In$_{3}$P$_{2}$Sb in No. 44 by PET-OMat-S (machine-learned potential) => unit-cell volume (12 atoms) 353.8 Å³, volume per atom 29.49 Å³
CaGa$_{2}$S$_{4}$ in No. 66 by GGA-PBEsol => unit-cell volume (28 atoms) 603.3 Å³
Li2SeO4·H2O in P21 by r2SCAN+rVV10 => cell volume V 217.4 Å³, number of formula units Z 2
SrCaAuAs in No. 216 by MACE-MPA-0 (machine-learned potential) => unit cell volume (16 atoms) 419.2 Å³, volume per atom 26.20 Å³
Al$_{2}$SeSCl$_{2}$ in No. 6 by r2SCAN+D3(BJ) => volume of the conventional unit cell (6 atoms) 147.2 Å³, volume per atom 24.54 Å³
Na$_{2}$VF$_{4}$ in No. 65 by r²SCAN => volume of the unit cell (14 atoms) 194.6 Å³
AgSnSb$_{2}$ in No. 65 by HISS => unit cell volume (Z = 2) 207.8 Å³
CaPdF$_{5}$ in No. 71 by r²SCAN => cell volume V (Z = 2) 218.1 Å³
CdZnGa$_{4}$O$_{8}$ in No. 12 by MACE-MPA-0 (machine-learned potential) => cell volume V 316.5 Å³, number of atoms in the cell 28
Ti$_{2}$InN in No. 160 by r²SCAN => cell volume (hexagonal axes) 171.8 Å³, number of formula units Z 3
Ti$_{6}$InSb$_{2}$ in No. 189 by GGA-PBEsol => unit cell volume 165.9 Å³, number of formula units Z 1
BaAlGaO$_{4}$ in No. 173 by r²SCAN => unit-cell volume 215.6 Å³, number of formula units Z 2